orthorhombic TaCuRb2Se4 (001) (Fddd, #70) | the study of adsorption in HSE06 (starting from r2SCAN+rVV10's structures) | adsorption energy of H by HSE06: 1.50 eV